Simulation summary

Formula & Symmetry & Theory & Remark & Result \\
\hline
MnAg$_{2}$Zn$_{4}$ & Cmmm & r2SCAN & - & wavelength (dip in reflectance) 520 nm; reflectance (dip in reflectance) 63 % \\
Ni7Ge4 & Cmcm & r2SCAN & - & shear modulus 53 GPa; Young's modulus 146 GPa \\
Bi$_{2}$RuFeO$_{6}$ & R$\bar{3}$m & rSCAN & - & net magnetic moment 0.60 μB per atom \\
BiCdSe$_{2}$I & C2/m & r2SCAN+SOC & The undoped crystal's own electrons and holes change the coefficient by 10 μV/K or more up to 10¹⁸ per cm³ at 900 K, and the second set's often at heavier doping and lower temperature too. Those values hang on the gap, and on giving electrons and holes the same relaxation time. r2SCAN usually makes a gap too narrow. HSE06 gives these bands a gap of 1.58 eV & undoped conductivity over relaxation time (best conducting, 600 K) 8.3e-05 ×10¹⁸ per Ω m s; undoped conductivity over relaxation time (best conducting, 900 K) 0.010 ×10¹⁸ per Ω m s; undoped conductivity over relaxation time (second, 600 K) 1.9e-05 ×10¹⁸ per Ω m s; undoped conductivity over relaxation time (second, 900 K) 0.0021 ×10¹⁸ per Ω m s; undoped conductivity over relaxation time (third, 600 K) 1.7e-05 ×10¹⁸ per Ω m s; undoped conductivity over relaxation time (third, 900 K) 0.0018 ×10¹⁸ per Ω m s \\